DFT results

Crystal	Space group	Method	Volume [Å³/atom]
LiCu$_{2}$SbS$_{4}$	I$\bar{4}$2m, No. 121	r²SCAN+SOC	20.1